Computed values

Compound & Symmetry & System & Functional & 50% thermal conductivity accumulation frequency [cm⁻¹] & 90% thermal conductivity accumulation frequency [cm⁻¹] \\
\hline
LaMoN3 & R3c & at 600 K & r²SCAN & 68 & 379 \\
Ba₃SeS₂ & #164 & evaluated at temperature T = 300 K & r2SCAN+rVV10 & 46 & 91 \\
CaPt(BO3)2 & R-3 & at 300 K & r²SCAN & 83 & 168 \\
Sr₂LaTaN₄ & #31 & evaluated at temperature T = 300 K & r²SCAN & 50 & 125 \\
SrLa₂Se₄ & #122 & evaluated at temperature T = 300 K & r2SCAN+rVV10 & 49 & 132 \\
La3FeInS7 & P63 & at 300 K & r²SCAN & 30 & 102 \\
Cs₂MnSe₂ & #72 & evaluated at temperature T = 300 K & r2SCAN+rVV10 & 26 & 91 \\
orthorhombic perovskite NaOsO₃ & - & evaluated at temperature T = 300 K & r²SCAN & 84 & 218 \\
cadmium chromium sulfide thiospinel & - & evaluated at temperature T = 300 K & r²SCAN & 50 & 163 \\
BaMnPF & #129 & evaluated at temperature T = 300 K & r²SCAN & 52 & 148 \\
Ca2CuRh3O8 & Cm & at 300 K & r²SCAN & 58 & 176 \\
KCuHfSe₂S & #63 & evaluated at temperature T = 300 K & r²SCAN & 50 & 113 \\